Computed values

Pd5In2Sn (I4/mmm) was studied in r²SCAN, where its Pd 4d orbital occupancy per atom equals 9.4, its EF-referenced center of mass of the occupied Pd 4d partial DOS equals -3.03 eV, its In 5s orbital occupancy per atom equals 1.0, its EF-referenced center of mass of the occupied In 5s partial DOS equals -6.75 eV, its In 5p orbital occupancy per atom equals 2.1 and its EF-referenced center of mass of the occupied In 5p partial DOS equals -3.96 eV.
Within PBEsol, Rb2LiAlH6 (P-3m1) is found to have a static dielectric constant of 8.
Within r²SCAN, AcScRuO6 (P312) is found to have a magnetization M of 0.2 μB per atom.
Within r²SCAN, Pd8Sn2S (Immm) is found to have a reflectivity (450 nm) of 51 %, a reflectivity (550 nm) of 57 %, a reflectivity (633 nm) of 59 % and a reflectivity (650 nm) of 59 %.
Within r²SCAN+rVV10, P212121 BaSiO3(001) on P63/mmc Na3Sb(0001) is found to have a work of separation of 0.666 J m⁻², a minimum distance across the interface d_min of 2.16 Å and an interface dipole potential step ΔV of -0.352 eV.
Within r²SCAN, NiRh2Te2 (Ibam) is found to have a real part of the dielectric function at 633 nm of -0.58 and a dielectric loss factor ε″ at 633 nm wavelength of 25.
Within r²SCAN+rVV10, CaLa2ZnN (P4/mmm) is found to have a ΔEf of -0.7 eV/atom.
Within r²SCAN+U+rVV10, (VO)2F4·3H2O (C2/c) is found to have a second-order elastic constant C11 of 43.5 GPa, a second-order elastic constant C12 of 26.5 GPa, a second-order elastic constant C13 of 21.9 GPa, a second-order elastic constant C22 of 85.2 GPa, a second-order elastic constant C23 of 30.7 GPa and a second-order elastic constant C33 of 82.4 GPa.
Sr3Ga2O6 (I4/mmm) was studied in evGW0, where its calculated bandgap energy equals 3.7 eV.
platinum monoboride (C2/m) was studied in HSE06, where its density of states within about 0.4 eV of the Fermi energy equals 0.193 states/eV per atom.
SrCu2O4 (I4_1/a) was studied in LDA (remark: doubtful: it includes the strain energy of another functional's geometry), where its ΔEf equals -1.6 eV/atom.
the Zr2Ni2GaBi(1 0 1) surface (I-42d) (terminated by a half layer of Ni, with ZrBi, Ni and ZrGa beneath) was studied in r²SCAN, where its surface formation energy equals 1.7 J m⁻².